Computed values

Calculations on Fe₅Ga₂Al (#139) with DFT (r2SCAN) yield a largest atomic moment of 2.74 μB, a magnetisation of 1.41 T, a size of the spin polarisation at Fermi level of 39 % and a lead of parallel spins over the best other order of 23 meV per magnetic atom.

With r²SCAN+rVV10, we obtain for K₃PuSb₂Se₆ (#12) a nearest neighbours (Sb–Se) of 2.90 Å, a nearest neighbours (Pu–Se) of 2.93 Å and a nearest neighbours (K–Se) of 3.25 Å.

Calculations on NiPt₃Cu₄ (#71) with DFT (r2SCAN) yield a plasma frequency of 2.83 eV, a rms Fermi velocity of 2.59 ×10⁵ m/s, a resistivity times mean free path of 18.7 ×10⁻¹⁶ Ω m², a lowest plasma frequency of 2.42 eV, a highest plasma frequency of 3.25 eV and a resistivity times mean free path along best axis of 15.4 ×10⁻¹⁶ Ω m².

Calculations on MgCd₂O₃ (#164) with DFT (r2SCAN) yield a bulk modulus of 153 GPa.

With DFT (r2SCAN), we obtain for Y₉Sb₇O₂₄ (#146) a bulk modulus of 68 GPa.

Calculations on Li on Cd's site in Ag2CdSnS4 (Pc) (in the growth that favours it most) with r²SCAN+rVV10 with HSE06 band edges (remark: further charges may be stable) yield a formation energy with Fermi level at valence band top (charge +1) of 0.98 eV and a formation energy with Fermi level at valence band top (charge -1) of 1.13 eV.

Calculations on Zr6B4AsN3 (P63/mmc) (no spin) with DFT (r2SCAN) yield a volume of 12.3 Å³ per atom.

With hybrid DFT (HSE06), we obtain for Pb₂HgS₂Cl₂ (#12) (under biaxial strain of +3% in the (001) plane, other dimensions fixed) a mean distance to the nearest neighbour of 2.632 Å, a shortest distance from Cl to its first shell of neighbours of 2.952 Å and a longest distance from Cl to its first shell of neighbours of 3.888 Å.

Calculations on Tl₂Ga₂AlAs₅ (#160) with DFT (r2SCAN) yield a formation energy of -0.24 eV per atom.

With PET-OMAD-S (machine-learned potential), we obtain for Hg₄SrBiAs (#166) (m/n superlattice, m = 2, n = 2) a volume of 26.5 Å³ per atom.

With r²SCAN+U, we obtain for Rb₂CuPdF₆ (#139) a calculated least direct gap of 1.80 eV.

Calculations on Mg₂Ag₄In (#1) with DFT (r2SCAN) yield a nearest neighbours (Mg–Ag) of 2.72 Å, a nearest neighbours (Ag–Ag) of 2.78 Å and a nearest neighbours (Ag–In) of 2.78 Å.

With DFT (r2SCAN), we obtain for Al₂Se₃ (#9) an energy above hull of 0.0 meV/atom, a cohesive energy of 3.96 eV/atom and a density of 3.81 g/cm³. Experimentally, it has a density of 3.91 g/cm³ (monoclinic). Experimentally, Al2Se3 (phase not stated) has a cohesive energy of 3.93 eV per atom (heats of formation).

With hybrid DFT (HSE06), we obtain for Rb₂AgLuF₆ (#225) a calculated least direct gap of 5.01 eV and a calculated band gap with spin-orbit coupling of 4.66 eV.

Calculations on CaAu2Sb (Pmmm) with DFT (r2SCAN) yield a width of hyperbolic range of 0.72 eV and a mean interband ε2 from 800 to 2500 nm of 16.

With r²SCAN+U, we obtain for Sr₂CoRhO₆ (#12) (remark: One structure of this formula that might lie lower, Sr2CoRhO6 (from our own calculations, space group P-1, with 40 atoms in its primitive cell), went uncalculated, so the energy above the hull may be too low) an energy above hull of 0.0 meV/atom.